According to r2SCAN, Cd2Zn2Se3Te (P3m1) has a median energy of optical excitations of 5.122 eV.